| formula | space group | system | functional | remark | result |
|---|---|---|---|---|---|
| KCdPaCl6 | P-31c | - | r2SCAN+rVV10 | - | magnetisation 0.084 T |
| CuAsO4 | C2/m | at 300 K | r2SCAN+rVV10 | - | frequency below which heat is carried in 100 nm grains (50%) 154 cm-1; frequency below which heat is carried in 100 nm grains (90%) 334 cm-1 |
| 1T-tantalum(IV) sulfide | - | - | rSCAN | - | density of states within about 0.2 eV of the Fermi level 0.541 states/eV per atom; mean Fermi velocity 4.946 10⁵ m/s |
| MoSeS | P-3m1 | interstitial H | r2SCAN+rVV10 with HSE06 band edges | further charges may be stable | transition level above valence band (+1/-1) 1.11 eV; transition level below conduction band (+1/-1) 0.16 eV |
| Pd2Cu2Zn3 | C2/m | - | r²SCAN | - | states at the Fermi level 0.26 per eV per atom |
| hexagonal zirconium monoxide | P-62m, no. 189 | 300 K | r²SCAN | metallic, and in good metals electrons carry most of the heat; the lattice part leaves out scattering by electrons, so may be too high | lattice thermal conductivity (a) 36 W/(m K); lattice thermal conductivity (b) 36 W/(m K); lattice thermal conductivity (c) 38 W/(m K) |
| Na2Ga7Ge | P-4m2 | - | r²SCAN | - | spin polarisation of the current, negative for the minority spin 0.00 %; lowest plasma frequency of any direction 1.95 eV; highest plasma frequency of any direction 5.95 eV; resistivity times mean free path 19.5 10⁻¹⁶ Ω m²; resistivity times mean free path, along the best axis 13.9 10⁻¹⁶ Ω m²; resistivity times mean free path, along the worst axis 102.4 10⁻¹⁶ Ω m² |
| AgCu2SbS4 | I-42m | - | r²SCAN | - | elastic constant (C11) 87.3 GPa; elastic constant (C12) 60.9 GPa; elastic constant (C13) 59.9 GPa; elastic constant (C33) 87.1 GPa; elastic constant (C44) 27.8 GPa; elastic constant (C66) 35.2 GPa |
| D022 titanium trialuminide | - | 600 K | r²SCAN | - | median free path (heat carriers) 15 nm; median speed (heat carriers) 3.8 km/s; median lifetime (heat carriers) 4.0 ps |
| Ba3CaO6Ru | R-3c, no. 167 | (01-12) slab, O termination above BaCa, from the bulk band edges | HSE | - | surface electron affinity 1.8 eV |
| CoIn2O8Te | Cmmm, no. 65 | - | r2SCAN+U | - | states at the Fermi level 0.20 per eV per atom |
| Co4SnSe8 | F-43m | - | r²SCAN | - | rms displacement along one axis at 0 K (Co) 0.040 Å; rms displacement along one axis at 0 K (Sn) 0.036 Å; rms displacement along one axis at 0 K (Se) 0.040 Å |